Calculated properties

r2SCAN meta-GGA gives Mo3Fe3C (Fd-3m) an EFG V_zz (Mo) of -6.54 ×10²¹ V/m², an electric field gradient asymmetry η at the molybdenum nucleus of 0.70, an unsigned quadrupole coupling constant (QCC) of Mo of 3.48 MHz, a highest pure quadrupole resonance frequency of molybdenum of 0.968 MHz and an EFG V_zz (C) of -0.03 ×10²¹ V/m².
r2SCAN meta-GGA predicts that Sr2Rh3Ir2B4 (Fmmm) has an EFG V_zz (Sr) of 9.19 ×10²¹ V/m², an electric field gradient asymmetry η at the strontium nucleus of 0.97, an unsigned quadrupole coupling constant (QCC) of Sr of 67.8 MHz, a highest pure quadrupole resonance frequency of strontium of 10.4 MHz, an EFG V_zz (B) of 0.89 ×10²¹ V/m² and an electric field gradient asymmetry η at the boron nucleus of 0.55.
r2SCAN+rVV10 predicts that C2H6ClN3OS (P2_1/c) has an EFG V_zz (O) of -13.3 ×10²¹ V/m², an electric field gradient asymmetry η at the oxygen nucleus of 0.86, an unsigned quadrupole coupling constant (QCC) of O of 8.21 MHz, a highest pure quadrupole resonance frequency of oxygen of 2.22 MHz, an EFG V_zz (S) of 18.4 ×10²¹ V/m² and an electric field gradient asymmetry η at the sulfur nucleus of 0.72.
r2SCAN+rVV10 predicts that Na2MgSn2Se6 (C2/m) has an EFG V_zz (Na) of -0.30 ×10²¹ V/m², an electric field gradient asymmetry η at the sodium nucleus of 0.76, an unsigned quadrupole coupling constant (QCC) of Na of 0.761 MHz, a highest pure quadrupole resonance frequency of sodium of 0.415 MHz, an EFG V_zz (Mg) of -0.39 ×10²¹ V/m² and an electric field gradient asymmetry η at the magnesium nucleus of 0.09.
r2SCAN meta-GGA gives Pd2CuZn8 (P-1) an EFG V_zz (Cu) of -2.63 ×10²¹ V/m², an electric field gradient asymmetry η at the copper nucleus of 0.49, an unsigned quadrupole coupling constant (QCC) of Cu of 14.0 MHz and a highest pure quadrupole resonance frequency of copper of 7.27 MHz.
r2SCAN meta-GGA gives Ti3NbMn (C2/m) an EFG V_zz (Nb) of 4.42 ×10²¹ V/m², an electric field gradient asymmetry η at the niobium nucleus of 0.95, an unsigned quadrupole coupling constant (QCC) of Nb of 34.2 MHz, a highest pure quadrupole resonance frequency of niobium of 5.27 MHz, an EFG V_zz (Mn) of 1.56 ×10²¹ V/m² and an electric field gradient asymmetry η at the manganese nucleus of 0.23.
r2SCAN meta-GGA predicts that Ag5AsO6 (C2/m) has an EFG V_zz (As) of -2.94 ×10²¹ V/m², an electric field gradient asymmetry η at the arsenic nucleus of 0.20, an unsigned quadrupole coupling constant (QCC) of As of 22.1 MHz and a highest pure quadrupole resonance frequency of arsenic of 11.1 MHz.
r2SCAN+rVV10 gives C9H6O3W (P21/m) an EFG V_zz (W) of -3.70 ×10²¹ V/m² and an electric field gradient asymmetry η at the tungsten nucleus of 0.74.
r2SCAN meta-GGA predicts that K3Tl(SeO4)2 (P-3m1) has an EFG V_zz (Tl) of -5.76 ×10²¹ V/m², an electric field gradient asymmetry η at the thallium nucleus of 0.00, an EFG V_zz (Se) of -1.95 ×10²¹ V/m² and an electric field gradient asymmetry η at the selenium nucleus of 0.00.
r2SCAN+U predicts that Li6Ce4F19 (I23) has an EFG V_zz (Li) of 0.12 ×10²¹ V/m², an electric field gradient asymmetry η at the lithium nucleus of 0.86, an unsigned quadrupole coupling constant (QCC) of Li of 0.119 MHz and a highest pure quadrupole resonance frequency of lithium of 0.067 MHz.
r2SCAN meta-GGA gives KBa2AcF8 (I-4m2) an EFG V_zz (K) of -0.42 ×10²¹ V/m², an electric field gradient asymmetry η at the potassium nucleus of 0.00, an unsigned quadrupole coupling constant (QCC) of K of 0.610 MHz, a highest pure quadrupole resonance frequency of potassium of 0.305 MHz, an EFG V_zz (Ac) of 2.45 ×10²¹ V/m² and an electric field gradient asymmetry η at the actinium nucleus of 0.00.
r2SCAN meta-GGA gives Hf3NbSn2C2 (P3m1) an EFG V_zz (Nb) of 0.69 ×10²¹ V/m², an electric field gradient asymmetry η at the niobium nucleus of 0.00, an unsigned quadrupole coupling constant (QCC) of Nb of 5.36 MHz and a highest pure quadrupole resonance frequency of niobium of 0.893 MHz.
r2SCAN meta-GGA predicts that NaAgP2O6 (C2/c) has an EFG V_zz (P) of -8.40 ×10²¹ V/m² and an electric field gradient asymmetry η at the phosphorus nucleus of 0.50.
r2SCAN+rVV10 predicts that C6H10FNO4 (P-1) has an EFG V_zz (N) of -5.55 ×10²¹ V/m², an electric field gradient asymmetry η at the nitrogen nucleus of 0.49, an unsigned quadrupole coupling constant (QCC) of N of 2.74 MHz, a highest pure quadrupole resonance frequency of nitrogen of 2.40 MHz, an EFG V_zz (F) of 29.0 ×10²¹ V/m² and an electric field gradient asymmetry η at the fluorine nucleus of 0.04.
r2SCAN meta-GGA gives MnNi2Pt3 (Cmmm) an EFG V_zz (Mn) of -1.85 ×10²¹ V/m², an electric field gradient asymmetry η at the manganese nucleus of 0.28, an unsigned quadrupole coupling constant (QCC) of Mn of 14.8 MHz and a highest pure quadrupole resonance frequency of manganese of 4.36 MHz.
r2SCAN+rVV10 predicts that HgC12N6H8Br2 (P-1) has an EFG V_zz (Br) of 40.4 ×10²¹ V/m², an electric field gradient asymmetry η at the bromine nucleus of 0.09, an unsigned quadrupole coupling constant (QCC) of Br of 302 MHz and a highest pure quadrupole resonance frequency of bromine of 151 MHz.
r2SCAN meta-GGA gives Y2PtAgGa4 (Amm2) an EFG V_zz (Ag) of 2.67 ×10²¹ V/m².
r2SCAN meta-GGA predicts that V7Au (Pm-3) has an EFG V_zz (Au) of 0.00 ×10²¹ V/m².
r2SCAN+U predicts that KPbCeBr6 (P-31c) has an EFG V_zz (K) of 0.136 ×10²¹ V/m², an electric field gradient asymmetry η at the potassium nucleus of 0.00, an unsigned quadrupole coupling constant (QCC) of K of 0.199 MHz, a highest pure quadrupole resonance frequency of potassium of 0.099 MHz, an EFG V_zz (Pb) of 2.48 ×10²¹ V/m² and an electric field gradient asymmetry η at the lead nucleus of 0.00.
r2SCAN meta-GGA predicts that BaPdF4 (I4/mcm) has an EFG V_zz (Ba) of 9.64 ×10²¹ V/m², an electric field gradient asymmetry η at the barium nucleus of 0.00, an unsigned quadrupole coupling constant (QCC) of Ba of 55.0 MHz, a highest pure quadrupole resonance frequency of barium of 27.5 MHz, an EFG V_zz (F) of 13.6 ×10²¹ V/m² and an electric field gradient asymmetry η at the fluorine nucleus of 0.18.
r2SCAN+rVV10 predicts that K5O2Br (Cmcm) has an EFG V_zz (O) of 1.23 ×10²¹ V/m², an electric field gradient asymmetry η at the oxygen nucleus of 0.73, an unsigned quadrupole coupling constant (QCC) of O of 0.763 MHz, a highest pure quadrupole resonance frequency of oxygen of 0.211 MHz, an EFG V_zz (Br) of 0.29 ×10²¹ V/m² and an electric field gradient asymmetry η at the bromine nucleus of 0.47.
r2SCAN meta-GGA predicts that RbAuC2 (P4/mmm) has an EFG V_zz (Rb) of 8.11 ×10²¹ V/m², an electric field gradient asymmetry η at the rubidium nucleus of 0.00, an unsigned quadrupole coupling constant (QCC) of Rb of 26.2 MHz, a highest pure quadrupole resonance frequency of rubidium of 13.1 MHz and an electric field gradient asymmetry η at the carbon nucleus of 0.00.
r2SCAN meta-GGA gives Ti3Zn2O (P4_132) an EFG V_zz (Ti) of 3.20 ×10²¹ V/m², an electric field gradient asymmetry η at the titanium nucleus of 0.90, an unsigned quadrupole coupling constant (QCC) of Ti of 19.1 MHz, a highest pure quadrupole resonance frequency of titanium of 3.74 MHz, an EFG V_zz (Zn) of -2.87 ×10²¹ V/m² and an electric field gradient asymmetry η at the zinc nucleus of 0.00.
r2SCAN+U gives BaNp6F25 (R-3m) an EFG V_zz (Ba) of 4.54 ×10²¹ V/m², an electric field gradient asymmetry η at the barium nucleus of 0.00, an unsigned quadrupole coupling constant (QCC) of Ba of 25.9 MHz and a highest pure quadrupole resonance frequency of barium of 13.0 MHz.
r2SCAN meta-GGA gives YHfPt2 (P2_1/m) an EFG V_zz (Y) of -2.49 ×10²¹ V/m², an electric field gradient asymmetry η at the yttrium nucleus of 0.07 and an electric field gradient asymmetry η at the hafnium nucleus of 0.03.
r2SCAN meta-GGA gives Hf3NiAl2C (Fd-3m) an EFG V_zz (C) of -0.32 ×10²¹ V/m² and an electric field gradient asymmetry η at the carbon nucleus of 0.00.
r2SCAN meta-GGA predicts that Ba2RhPdGa6 (R-3m) has an EFG V_zz (Ba) of -9.16 ×10²¹ V/m², an electric field gradient asymmetry η at the barium nucleus of 0.00, an unsigned quadrupole coupling constant (QCC) of Ba of 52.3 MHz, a highest pure quadrupole resonance frequency of barium of 26.1 MHz, an EFG V_zz (Rh) of 0.36 ×10²¹ V/m² and an electric field gradient asymmetry η at the rhodium nucleus of 0.00.
r2SCAN meta-GGA predicts that HfZrInC (R3m) has an EFG V_zz (C) of 0.28 ×10²¹ V/m² and an electric field gradient asymmetry η at the carbon nucleus of 0.00.
r2SCAN+rVV10 predicts that ScTeI (Pmmn) has an EFG V_zz (I) of -18.2 ×10²¹ V/m², an electric field gradient asymmetry η at the iodine nucleus of 0.19, an unsigned quadrupole coupling constant (QCC) of I of 302 MHz and a highest pure quadrupole resonance frequency of iodine of 89.9 MHz.
r2SCAN meta-GGA gives Hf2NiAg3 (P4mm) an EFG V_zz (Ni) of -1.56 ×10²¹ V/m², an electric field gradient asymmetry η at the nickel nucleus of 0.00, an unsigned quadrupole coupling constant (QCC) of Ni of 6.11 MHz and a highest pure quadrupole resonance frequency of nickel of 3.06 MHz.
r2SCAN meta-GGA predicts that LaScPt2Zn (I-4m2) has an EFG V_zz (La) of 10.4 ×10²¹ V/m², an electric field gradient asymmetry η at the lanthanum nucleus of 0.00, an unsigned quadrupole coupling constant (QCC) of La of 51.6 MHz, a highest pure quadrupole resonance frequency of lanthanum of 11.1 MHz, an EFG V_zz (Sc) of 1.21 ×10²¹ V/m² and an electric field gradient asymmetry η at the scandium nucleus of 0.00.
r2SCAN meta-GGA predicts that Nb2RhIr (P4/mmm) has an EFG V_zz (Nb) of 1.99 ×10²¹ V/m², an unsigned quadrupole coupling constant (QCC) of Nb of 15.4 MHz, a highest pure quadrupole resonance frequency of niobium of 2.56 MHz, an EFG V_zz (Rh) of 4.14 ×10²¹ V/m² and an electric field gradient asymmetry η at the rhodium nucleus of 0.00.